Simulation summary

| compound | space group | case | theory | first-shell P bond distance (max.) [Å] | volume change [%] |
|---|---|---|---|---|---|
| P1 Sb1 | #12 | pressurized to 0.5 GPa | r2SCAN | 2.201 | -1.675 |